Computed values

crystal & symmetry & method & result \\
\hline
C16H17NO3S2 & P-1 & r2SCAN with spin–orbit coupling & valence-band spin splitting Δ_v 0.00 meV; linear spin-splitting coefficient for holes 0.00 eV Å; spin splitting of the conduction band 0.00 meV; spin-splitting coefficient α for conduction electrons 0.00 eV Å \\
LaGaTiO5 & #15 & r2SCAN with spin–orbit coupling & valence-band spin splitting Δ_v 0.00 meV; linear spin-splitting coefficient for holes 0.00 eV Å; spin splitting of the conduction band 0.00 meV; spin-splitting coefficient α for conduction electrons 0.00 eV Å \\
K2SnAs2S6 & P-3 & r2SCAN with spin–orbit coupling & valence-band spin splitting Δ_v 0.00 meV; linear spin-splitting coefficient for holes 0.00 eV Å; spin splitting of the conduction band 0.00 meV; spin-splitting coefficient α for conduction electrons 0.00 eV Å \\
CH3NH3SnI3 & Pm & r2SCAN with spin–orbit coupling & valence-band spin splitting Δ_v 8 meV; linear spin-splitting coefficient for holes 0.79 eV Å; spin splitting of the conduction band 38 meV; spin-splitting coefficient α for conduction electrons 1.3 eV Å \\
PbSe & #139 & r2SCAN with spin–orbit coupling & valence-band spin splitting Δ_v 0.00 meV; linear spin-splitting coefficient for holes 0.00 eV Å; spin splitting of the conduction band 0.00 meV; spin-splitting coefficient α for conduction electrons 0.00 eV Å \\
Ba2SnS3F2 & #62 & r2SCAN with spin–orbit coupling & valence-band spin splitting Δ_v 0.00 meV; linear spin-splitting coefficient for holes 0.00 eV Å; spin splitting of the conduction band 0.00 meV; spin-splitting coefficient α for conduction electrons 0.00 eV Å \\
CaCd5O6 & #12 & r2SCAN with spin–orbit coupling & valence-band spin splitting Δ_v 0.00 meV; linear spin-splitting coefficient for holes 0.00 eV Å; spin splitting of the conduction band 0.00 meV; spin-splitting coefficient α for conduction electrons 0.00 eV Å \\
CaLuGaO4 & #62 & r2SCAN with spin–orbit coupling & valence-band spin splitting Δ_v 0.00 meV; linear spin-splitting coefficient for holes 0.00 eV Å; spin splitting of the conduction band 0.00 meV; spin-splitting coefficient α for conduction electrons 0.00 eV Å \\
C11H14BrKN4O2Pt & #12 & r2SCAN with spin–orbit coupling & valence-band spin splitting Δ_v 0.00 meV; linear spin-splitting coefficient for holes 0.00 eV Å; spin splitting of the conduction band 0.00 meV; spin-splitting coefficient α for conduction electrons 0.00 eV Å \\
ZrF4 & #14 & r2SCAN with spin–orbit coupling & valence-band spin splitting Δ_v 0.00 meV; linear spin-splitting coefficient for holes 0.00 eV Å; spin splitting of the conduction band 0.00 meV; spin-splitting coefficient α for conduction electrons 0.00 eV Å \\
cubic ZrP2O7 & #205 & r2SCAN with spin–orbit coupling & valence-band spin splitting Δ_v 0.00 meV; linear spin-splitting coefficient for holes 0.00 eV Å; conduction-band split-off energy 0.011 eV; spin splitting of the conduction band 0.00 meV; spin-splitting coefficient α for conduction electrons 0.00 eV Å \\
BaSe2 & #12 & r2SCAN with spin–orbit coupling & valence-band spin splitting Δ_v 0.00 meV; linear spin-splitting coefficient for holes 0.00 eV Å; spin splitting of the conduction band 0.00 meV; spin-splitting coefficient α for conduction electrons 0.00 eV Å \\
C6H9IS3 & P-1 & r2SCAN with spin–orbit coupling & valence-band spin splitting Δ_v 0.00 meV; linear spin-splitting coefficient for holes 0.00 eV Å; spin splitting of the conduction band 0.00 meV; spin-splitting coefficient α for conduction electrons 0.00 eV Å \\
CsVH2Cl8 & C2/m & r2SCAN with spin–orbit coupling & valence-band spin splitting Δ_v 0.00 meV; linear spin-splitting coefficient for holes 0.00 eV Å; spin splitting of the conduction band 0.00 meV; spin-splitting coefficient α for conduction electrons 0.00 eV Å \\
Pb3Se2Cl2 & #12 & r2SCAN with spin–orbit coupling & valence-band spin splitting Δ_v 0.00 meV; linear spin-splitting coefficient for holes 0.00 eV Å; spin splitting of the conduction band 0.00 meV; spin-splitting coefficient α for conduction electrons 0.00 eV Å \\
CdI & #164 & r2SCAN with spin–orbit coupling & valence-band spin splitting Δ_v 0.00 meV; linear spin-splitting coefficient for holes 0.00 eV Å; spin splitting of the conduction band 0.00 meV; spin-splitting coefficient α for conduction electrons 0.00 eV Å \\
InS & #187 & r2SCAN with spin–orbit coupling & valence-band spin splitting Δ_v 0.00 meV; spin splitting of the conduction band 0.00 meV \\
AgAs2 & #14 & r2SCAN with spin–orbit coupling & valence-band spin splitting Δ_v 0.00 meV; linear spin-splitting coefficient for holes 0.00 eV Å; spin splitting of the conduction band 0.00 meV; spin-splitting coefficient α for conduction electrons 0.00 eV Å \\
KSr2AcTe4 & #10 & r2SCAN with spin–orbit coupling & valence-band spin splitting Δ_v 0.00 meV; linear spin-splitting coefficient for holes 0.00 eV Å; spin splitting of the conduction band 0.00 meV; spin-splitting coefficient α for conduction electrons 0.00 eV Å \\
TlAgO(SeO4) & #15 & r2SCAN with spin–orbit coupling & valence-band spin splitting Δ_v 0.00 meV; linear spin-splitting coefficient for holes 0.00 eV Å; spin splitting of the conduction band 0.00 meV; spin-splitting coefficient α for conduction electrons 0.00 eV Å \\
C16H16ClN3O4 & #2 & r2SCAN with spin–orbit coupling & valence-band spin splitting Δ_v 0.00 meV; linear spin-splitting coefficient for holes 0.00 eV Å; spin splitting of the conduction band 0.00 meV; spin-splitting coefficient α for conduction electrons 0.00 eV Å \\
Na3Li2ReO6 & C2/m & r2SCAN with spin–orbit coupling & valence-band spin splitting Δ_v 0.00 meV; linear spin-splitting coefficient for holes 0.00 eV Å; spin splitting of the conduction band 0.00 meV; spin-splitting coefficient α for conduction electrons 0.00 eV Å \\
KPb2CuF8 & #2 & r2SCAN with spin–orbit coupling & valence-band spin splitting Δ_v 0.00 meV; linear spin-splitting coefficient for holes 0.00 eV Å; spin splitting of the conduction band 0.00 meV; spin-splitting coefficient α for conduction electrons 0.00 eV Å \\
RbIBr2 & #194 & r2SCAN with spin–orbit coupling & valence-band spin splitting Δ_v 0.00 meV; linear spin-splitting coefficient for holes 0.00 eV Å; spin splitting of the conduction band 0.00 meV; spin-splitting coefficient α for conduction electrons 0.00 eV Å \\